Computed values

| crystal | space group | method | result |
|---|---|---|---|
| chalcopyrite zinc silicon nitride | - | DFT-r2SCAN | cell volume V (Z = 4) 163.6 Å³ |
| monoclinic Cu2NiZrO4 | P2/m, monoclinic | DFT-HSE06 | cell volume V 99.90 Å³; number of atoms in the cell 8; volume per atom 12.49 Å³ |
| orthorhombic dipotassium selenide | Fdd2, orthorhombic | DFT-PBEsol | cell volume V 839.4 Å³; number of atoms in the cell 24 |
| rhombohedral Pb(OH)3 | R3, rhombohedral | DFT-r2SCAN | cell volume V (hexagonal axes) 462.4 Å³; number of atoms in the cell 42 |
| Zr2AuB2 | Cmmm | DFT-PBEsol | cell volume V (10 atoms) 139.1 Å³ |
| tetragonal Ca4ScIr2ICl | I4/mcm, tetragonal | DFT-r2SCAN | cell volume V (36 atoms) 927.0 Å³ |
| monoclinic ordered Al0.5Ga1.5O3 | Cm, monoclinic | GFN1-xTB (tight binding) | cell volume V 222.2 Å³; number of atoms in the cell 20 |
| orthorhombic Ti3Mn2Ga6 | Pmmn, orthorhombic | DFT-r2SCAN | cell volume V 336.4 Å³; number of formula units Z 2 |